{"compound": "In3AlAs2Sb2", "space_group": "#25", "method": "SCAN0", "calculated band gap [eV]": 1.30}
{"compound": "LiLaPtSn", "space_group": "#216", "system": "lattice fixed to that of LiScPtSn", "method": "sX-LDA", "calculated band gap [eV]": 0.86}
{"compound": "Sc2AsTe", "space_group": "P63/mmc", "method": "r²SCAN", "calculated band gap [eV]": 0.00}
{"compound": "CsClF4", "space_group": "#140", "method": "r²SCAN", "calculated band gap [eV]": 4.11}
{"compound": "TiSiC2", "space_group": "#115", "system": "uniaxial strain ε = +2% along [001]", "method": "HSE12s", "calculated band gap [eV]": 0.91}
{"compound": "MnSn(BO3)2", "space_group": "R-3", "method": "r2SCAN+U", "calculated band gap [eV]": 3.13}
{"compound": "Al2CS", "space_group": "#122", "method": "HSE", "calculated band gap [eV]": 2.52}
{"compound": "Ni6Ir2Ge", "space_group": "P-1", "method": "HSE", "calculated band gap [eV]": 0.00}
{"compound": "Zn2CdSe3", "space_group": "Cmc21", "method": "RS-DDH", "calculated band gap [eV]": 2.13}
{"compound": "CrIr3", "space_group": "#221", "system": "(110)-plane biaxial strain: +0.75%", "method": "LDA (VWN)", "calculated band gap [eV]": 0.00}
{"compound": "KCu4Bi3", "space_group": "#123", "method": "DFT-LDA", "calculated band gap [eV]": 0.00}
{"compound": "RbKNaSb", "space_group": "P-6m2", "method": "DSH+SOC", "calculated band gap [eV]": 1.12}